First-principles data

AgBiSn3Te5 in R3m, share: 15
functional: HSE06 with 15% exact exchange
HSE06 gap at a Fock exchange fraction of 15%: 0.32 eV